| Formula | Space group | Theory | Result |
|---|---|---|---|
| monoclinic K3PmBi2Se6 | C2/m | r2SCAN+rVV10 shifted to the HSE06 gap | refractive index at 589 nm normal to the ab plane 2.77; refractive index for 589 nm light polarised parallel to the b-axis 3.17; RI at 589 nm (along a) 3.17 |
| γ-MgH2 | Pbcn | r2SCAN with independent particles and HSE06's gap, at 589 nm | birefringence Δn at 589 nm for a photon energy below the direct gap 0.019; index of refraction at λ = 589 nm (if hν is below the direct bandgap) 1.92 |
| Tl2InSbBr6 | R3 | r2SCAN+rVV10 | electric field gradient Vzz at In 0.64 ×10²¹ V/m²; In quadrupolar asymmetry parameter ηQ 0.00; absolute value of the nuclear quadrupole coupling constant of indium 12.0 MHz; In NQR frequency ν_NQR (highest line) 1.99 MHz; electric field gradient Vzz at Sb -5.90 ×10²¹ V/m²; Sb quadrupolar asymmetry parameter ηQ 0.00 |
| orthorhombic La2Pt8As | Amm2 | r²SCAN | E_f -0.94 eV atom⁻¹ |